With LDA, we obtain for Ta_Ti in TiSn2S6 (space group P-3m1) (1-in-4 replacement) (remark: doubtful) a total spin moment ms of the cell of 0.324 μB and a maximum atom-resolved spin moment of 0.059 μB. Calculations on TaNb2Os4Ir (space group Pmmm) with r²SCAN yield a theoretical density of 17.70 g/cm3, an energy of cohesion of 7.83 eV per atom and a density of states at the Fermi energy of 0.66 per eV per atom. With r²SCAN, we obtain for CaPtAs (space group P63/mmc) a theoretical density of 8.01 g/cm3, an energy above the convex hull of competing phases of 24 meV per atom, an energy of cohesion of 4.67 eV per atom and a density of states at the Fermi energy of 0.68 per eV per atom. Calculations on CdAs2P2 (space group P21/c) with HSE06 yield a theoretical direct gap Eg^dir of 0.72 eV.